First-principles data

| compound | space group | functional | remark | result |
|---|---|---|---|---|
| As2 Cs5 Cu1 | R-3m, No. 166 | GAM | - | volume of the conventional unit cell (hexagonal axes) 1068 Å³; number of formula units Z 3 |
| B1 Co1 Hf1 Ru2 | P4/mmm, No. 123 | r2SCAN | - | unit cell volume 65.10 Å³; number of atoms in the cell 5 |
| Bi1 In1 Sr1 | P3m1, No. 156 | r2SCAN+rVV10 | - | unit cell volume 103.3 Å³; number of formula units Z 1; volume per atom 34.42 Å³ |
| Ba3 Nb8 O21 | P6<sub>3</sub>/mcm, No. 193 | r2SCAN | - | unit cell volume 886.4 Å³; number of formula units Z 2; volume per atom 13.85 Å³ |
| Cl8 Cu2 Hf1 Rb1 | P-1, No. 2 | r2SCAN+rVV10 | - | cell volume V 315.2 Å³; number of formula units Z 1 |
| Ni2 Pd3 | C2/c, No. 15 | SevenNet-l3i5 (machine-learned potential) | - | volume of the conventional unit cell (20 atoms) 276.6 Å³ |
| tellurium-I | - | LAK | doubtful: it relaxed to a cell whose proportions differ from the given one's by over 8% | cell volume V 126.3 Å³; number of atoms in the cell 3 |
| As2 K1 Na1 Pt1 | Cmcm, No. 63 | HSE06 | - | unit cell volume 501.6 Å³; number of formula units Z 4; volume per atom 25.08 Å³ |
| O6 Pb1 Ru2 Sn1 | P4/mmm, No. 123 | LDA | - | unit-cell volume 117.1 Å³; number of formula units Z 1; volume per atom 11.71 Å³ |
| B2 ScAl | Pm-3m | SCAN | - | volume of the unit cell 37.96 Å³; number of formula units Z 1 |
| Cs2NaAmI6 | Fm-3m | r2SCAN+rVV10 | - | volume of the unit cell 1824 Å³; number of formula units Z 4 |
| Pt1 V5 | Cmmm, No. 65 | HISS | - | unit-cell volume (12 atoms) 157.4 Å³ |
| Ag1 Ca1 Pd1 Zn1 | R3m, No. 160 | HSE06 | - | cell volume V (hexagonal axes, Z = 3) 255.1 Å³ |
| Ca5 Ge6 O28 Si1 Te1 Zr3 | P1, No. 1 | r2SCAN | - | unit cell volume (44 atoms) 495.4 Å³; volume per atom 11.26 Å³ |
| Ca2 F1 P1 | P2<sub>1</sub>/c, No. 14 | r2SCAN | - | unit cell volume (Z = 4) 327.8 Å³ |
| AlGe | P-1 | PET-OMat-S (machine-learned potential) | - | cell volume V 86.56 Å³; number of formula units Z 2 |